First-principles data

Ru2Co3Ni5 [P-6m2] by SevenNet-0 (machine-learned potential) -> cell volume V (10 atoms) 116.2 Å³, volume per atom 11.62 Å³
InGa5P3Sb3 [P3m1] by r2SCAN -> cell volume V 304.6 Å³, number of atoms in the cell 12
europium ditelluride [No. 140] by PBE -> cell volume V (12 atoms) 394.1 Å³
TaMo [No. 67] by r2SCAN -> cell volume V 133.8 Å³, number of formula units Z 4
ordered Mg0.2Zn0.8S [No. 160] by PET-OMAD-S+D3(BJ) (machine-learned potential) -> cell volume V (hexagonal axes) 578.4 Å³, number of atoms in the cell 30, volume per atom 19.28 Å³
Cs2AuBi [No. 63] by r2SCAN+D3(BJ) -> cell volume V 688.3 Å³, number of formula units Z 4
KLuO2 [No. 166] by PBE -> cell volume V (hexagonal axes) 188.0 Å³, number of atoms in the cell 12
RhCo2Ni [No. 25] by PBE -> cell volume V 47.76 Å³, number of atoms in the cell 4
Ta2CO [No. 123] by rev-vdW-DF2 -> cell volume V 44.36 Å³, number of atoms in the cell 4
WMoC [R3m] by SevenNet-l3i5 (machine-learned potential) -> cell volume V (hexagonal axes) 114.9 Å³, number of formula units Z 3
LiZrRhPb [No. 216] by PET-OMat-S (machine-learned potential) -> cell volume V (Z = 4) 283.0 Å³
Ge2Se5 [C2/c] by r2SCAN+rVV10 -> cell volume V (28 atoms) 753.5 Å³